formula & symmetry & functional & remark & result \\
\hline
InSe$_3$ (indium selenide) & P1 & r²SCAN+rVV10 and r²SCAN & signs depend on the cell's orientation & piezoelectric strain coefficient (d21) 0.9 pC/N; piezoelectric strain coefficient (d22) -4.4 pC/N; piezoelectric strain coefficient (d23) -7.8 pC/N; piezoelectric strain coefficient (d24) 7.6 pC/N; piezoelectric strain coefficient (d25) -0.1 pC/N; piezoelectric strain coefficient (d26) -22.8 pC/N \\
Ni$_2$MnSnO$_6$ (nickel manganese tin oxide) & R3 & r²SCAN+U and HSE06 & signs depend on the cell's orientation & piezoelectric strain coefficient (d11) 1.6 pC/N; piezoelectric strain coefficient (d14) 1.3 pC/N; piezoelectric strain coefficient (d15) 2.7 pC/N; piezoelectric strain coefficient (d22) 0.6 pC/N; piezoelectric strain coefficient (d31) -0.1 pC/N; piezoelectric strain coefficient (d33) 0.4 pC/N \\